According to r2SCAN, YSc2AgN (P4/mmm, #123) has a density of states at the Fermi level of 0.63 per eV per atom.
According to r2SCAN, Sc<sub>5</sub>Hf<sub>5</sub>Ge<sub>6</sub> (Amm2, no. 38) has a density of states at the Fermi level of 0.39 per eV per atom.
At the r2SCAN level, SrLa<sub>2</sub>In<sub>6</sub> (P6/mmm, no. 191) shows a density of states at the Fermi level of 0.53 per eV per atom.
At the r2SCAN level, Mo<sub>2</sub>RhPt (Pmm2, no. 25) shows a density of states at the Fermi level of 0.53 per eV per atom.
At the r2SCAN level, Sc<sub>2</sub>NiIr<sub>3</sub>Si<sub>4</sub> (P-4m2, no. 115) shows a density of states at the Fermi level of 0.38 per eV per atom.
At the r2SCAN level, SrIn<sub>5</sub>Al (P4/mmm, no. 123) shows a density of states at the Fermi level of 0.38 per eV per atom.
According to r2SCAN, LaCuSn (F-43m, no. 216) has a density of states at the Fermi level of 0.065 per eV per atom.
At the r2SCAN level, YCuPH (P4/nmm, no. 129) shows a density of states at the Fermi level of 0.031 per eV per atom.
At the r2SCAN level, V3Rh3Pt2 (Pmmm) shows a density of states at the Fermi level of 0.79 per eV per atom.
At the r2SCAN level, Fe<sub>3</sub>Pd<sub>6</sub>Cu<sub>2</sub> (C2/m, no. 12) shows a density of states at the Fermi level of 0.53 per eV per atom.
According to r2SCAN, Ta2VW (Fm-3m) has a density of states at the Fermi level of 0.72 per eV per atom.
According to r2SCAN, SrCa2LaIn4 (R-3m) has a density of states at the Fermi level of 0.57 per eV per atom.